Simulation summary

IrSrF6 in No. 148 was studied in r²SCAN, where its elastic constant C15 equals -6.5 GPa. Within r²SCAN, Pt8Hf in No. 139 is found to have an elastic constant C11 of 383 GPa, an elastic constant C12 of 174 GPa, an elastic constant C13 of 219 GPa, an elastic constant C33 of 340 GPa, an elastic constant C44 of 110 GPa and an elastic constant C66 of 65.0 GPa. Within r2SCAN+rVV10, AlPSe4 in No. 112 is found to have an elastic constant C11 of 58.5 GPa, an elastic constant C12 of 2.4 GPa, an elastic constant C13 of 12.4 GPa, an elastic constant C33 of 19.3 GPa, an elastic constant C44 of 11.8 GPa and an elastic constant C66 of 2.6 GPa. Within r²SCAN, Mo3Ti5 in No. 25 is found to have an elastic constant C11 of 254 GPa, an elastic constant C12 of 99.1 GPa, an elastic constant C13 of 112 GPa, an elastic constant C22 of 255 GPa, an elastic constant C23 of 108 GPa and an elastic constant C33 of 207 GPa.